Compound & Space group & Case & Theory & Result \\
\hline
Ga$_{4}$InCa$_{5}$ & P4/mmm & - & r2SCAN & volume 25 Å³/atom \\
RhSrO$_{6}$I & P312 & - & CAM-B3LYP & calculated smallest direct gap 7.183 eV \\
TiZr$_{3}$Sr$_{4}$O$_{12}$ & P-1 & N$_{O}$ defect, site 2i at 0.24 0.73 0.53 & r²SCAN with HSE06 band edges & zero phonon line (electron capture at charge 0) 2.42 eV; relaxation energy (electron capture at charge 0) 1.27 eV; mean phonon energy (electron capture at charge 0) 58 meV; lower bound on the Huang Rhys factor (electron capture at charge 0) 21.8; classical barrier to nonradiative capture (electron capture at charge 0) 0.26 eV; emission peak if radiative (electron capture at charge 0) 1.15 eV \\
Bi2AlSe2BrCl4 & P-1 & - & r²SCAN+rVV10 shifted to the HSE06 gap & refractive index at 589 nm (nearly perpendicular to the ab plane) 2.51; refractive index at 589 nm (at 18° from a) 2.78; refractive index at 589 nm (along b) 2.94 \\